{"formula": "AgIn", "xc": "r²SCAN", "volume change on forming from the elements [%]": -4.88, "heat of formation [kJ/mol]": 9.76, "energy above competing phases [kJ/mol]": 19.4}
{"formula": "Bi-substituted PdSn (1 of 12 Sn sites)", "xc": "r²SCAN", "volume change on forming from the elements [%]": -8.87, "heat of formation [eV/atom]": -0.5423, "energy above competing phases [eV/atom]": 0.0103}
{"formula": "Ga-substituted Cu9Al4 (2 of 16 Al sites)", "xc": "r²SCAN", "volume change on forming from the elements [%]": -4.60, "heat of formation [eV/atom]": -0.216, "energy above competing phases [eV/atom]": 0.00011}
{"formula": "solid Pd5Ga3", "xc": "r²SCAN", "volume change on forming from the elements [%]": -11.90, "heat of formation [kJ/mol]": -496.72, "energy above competing phases [kJ/mol]": 10.24, "Young's modulus [GPa]": 118.700, "bulk modulus [GPa]": 162.0, "shear modulus [GPa]": 43.1}
{"formula": "Ni-substituted AuSn (5 of 10 Au sites)", "xc": "r²SCAN", "volume change on forming from the elements [%]": -6.09, "heat of formation [eV/atom]": -0.260, "energy above competing phases [eV/atom]": -0.027}
{"formula": "solid Ni5Sb2", "xc": "r²SCAN", "volume change on forming from the elements [%]": -19.64, "heat of formation [kJ/mol]": -84.84, "energy above competing phases [kJ/mol]": 13.51, "Young's modulus [GPa]": 155.900, "bulk modulus [GPa]": 165.5, "shear modulus [GPa]": 58.0}
{"formula": "Ni3Sn2 with Pt on 5 of 12 Ni sites", "xc": "r²SCAN", "volume change on forming from the elements [%]": -11.64, "heat of formation [eV/atom]": -0.4072, "energy above competing phases [eV/atom]": 0.0272}
{"formula": "Pt-substituted Cu4Al (2 of 16 Cu sites)", "xc": "r²SCAN", "volume change on forming from the elements [%]": 0.483, "heat of formation [eV/atom]": -0.228, "energy above competing phases [eV/atom]": 0.083}
{"formula": "Au-substituted PdSn (6 of 12 Pd sites)", "xc": "r²SCAN", "volume change on forming from the elements [%]": -2.34, "heat of formation [eV/atom]": -0.379, "energy above competing phases [eV/atom]": 0.0049}
{"formula": "Sb-substituted Cu6Sn5 (2 of 10 Sn sites)", "xc": "r²SCAN", "volume change on forming from the elements [%]": -6.83, "heat of formation [eV/atom]": -0.0205, "energy above competing phases [eV/atom]": 0.018}
{"formula": "Ni5Ga3 with Cu on 5 of 15 Ni sites and Zn on 4 of 9 Ga sites", "xc": "r²SCAN", "volume change on forming from the elements [%]": -11.5, "heat of formation [eV/atom]": -0.252, "energy above competing phases [eV/atom]": 0.0103}
{"formula": "Cu2Al3 with Pd on 4 of 8 Cu sites", "xc": "r²SCAN", "volume change on forming from the elements [%]": 3.17, "heat of formation [eV/atom]": -0.522, "energy above competing phases [eV/atom]": -0.021}